Calculated properties

Fe2NiRu5 [I4/mmm] was studied in DFT-PBEsol, where its conventional cell volume equals 195.1 Å³ and its number of atoms in the cell equals 16.
Within DFT-PBEsol, CoMnNi5Pt [Pmmm] is found to have a unit-cell volume (Z = 1) of 90.06 Å³.
CsISe4Si12Te8Zr12 [Cmmm] was studied in r2SCAN+rVV10, where its unit cell volume (76 atoms) equals 1708 Å³.
Within DFT-r2SCAN, B5Na3Pt9 [Cmcm] is found to have a unit cell volume (Z = 4) of 965.6 Å³ and a volume per atom of 14.20 Å³.
AlCo2Pt [Pmmm] was studied in PET-OMat-S (machine-learned potential), where its unit cell volume (4 atoms) equals 51.09 Å³.
Within MACE-MPA-0 (machine-learned potential), Cd2HfO6Ti [R3] is found to have a cell volume V (hexagonal axes) of 387.4 Å³, a number of atoms in the cell of 30 and a volume per atom of 12.91 Å³.
Within Tersoff (force field), Ge3Si5 [Cm] is found to have a cell volume V of 335.3 Å³ and a number of formula units Z of 2.
CuHgIS [Pna21] was studied in DFT-PBEsol, where its unit cell volume (16 atoms) equals 407.2 Å³.